DFT results

| formula | space group | functional | net magnetic moment per formula unit [μB] |
|---|---|---|---|
| Ni2MnIn | Fm-3m | GGA-PBE | 4.27 |